DFT results

With G0W0 with spin-orbit coupling, we obtain for Sn2(BF4)F3 in Pnma a calculated electronic band gap of 7.3 eV. Calculations on PbAl2ZrO6 in Amm2 with PBEsol yield a modulus of rigidity (Hill average) of 77.88 GPa, a polycrystalline Young's modulus (Hill) of 199.7 GPa, a median optical transition energy of 7.316 eV, a Poisson's ratio (Voigt–Reuss–Hill average) of 0.282 and an isotropic aggregate V_P of 6.206 km s⁻¹. With PET-OMat-S (machine-learned potential), we obtain for Ag2PbGeO4 in P-6m2 (remark: without LO-TO splitting) a top zone-centre optical mode of 709 cm⁻¹. Calculations on Sc6NiZn5 in Cmmm with r2SCAN yield a ratio of absorption cross-section to particle volume for a small sphere suspended in water at wavelengths of 400 to 700 nm of 18 μm²/μm³ and a ratio of absorption cross-section to particle volume for a small sphere suspended in water at wavelengths of 700 to 1350 nm of 9.2 μm²/μm³. Calculations on Mg2Hg3SeSTe3 in C2221 (at the lattice parameters of Mg2Cd3SeSTe3) with PBEsol yield a reciprocal of the direction-averaged inverse hole effective mass of 0.154 m_e. With r2SCAN, we obtain for Pd3Au in Imm2 an enthalpy of formation of 0.0 eV atom⁻¹. Calculations on KSbBr4 in C2/m with rev-vdW-DF2 yield an average volume per atom of 35 Å³/atom. Calculations on Ti4NbAu3 in P4/mmm with r2SCAN yield a G of 37.4 GPa, a modulus of elasticity in tension of 103 GPa, a Poisson's ratio ν of 0.38, a theoretical density of 10.6 g cm⁻³, a B of 142 GPa and an elastic anisotropy index Aᵁ of 2.1. Calculations on Al2S2ClBr in Cm with HISS+SOC yield a calculated electronic band gap of 5.0 eV. Calculations on BaCu2Ge3O9·H2O in Cmcm with r²SCAN+U yield a shortest O–H bond length of 0.99 angstrom, a shortest Ge–O bond length of 1.75 angstrom, a shortest Cu–O bond length of 1.93 angstrom and a shortest Ba–O bond length of 2.79 angstrom. With r²SCAN + SOC, we obtain for electrons as charge carriers in Sr2MgBiP in Cmc21 (remark: The undoped crystal's own electrons and holes change the coefficient by 10 μV/K or more up to 10¹⁸ per cm³ at 900 K, and the second set's often at heavier doping and lower temperature too. Those values hang on the gap, and on giving electrons and holes the same relaxation time. r2SCAN usually makes a gap too narrow. HSE06 gives these bands a gap of 0.95 eV) a Seebeck coefficient α for a doping density of 1e+18/cm³ at 600 K of -488 μV K⁻¹, a Seebeck coefficient α for a doping density of 1e+19/cm³ at 600 K of -293 μV K⁻¹, a Seebeck coefficient α for a doping density of 1e+20/cm³ at 600 K of -124 μV K⁻¹ and a Seebeck coefficient α for a doping density of 1e+21/cm³ at 600 K of -49 μV K⁻¹. Calculations on Cd at the Sc position (Cd_Sc) in strontium scandate (SrSc2O4) in Fd-3m (substitution level 1/8) with LDA yield a total spin moment per cell of 0.935 μ_B and a maximum local spin moment of 0.130 μ_B.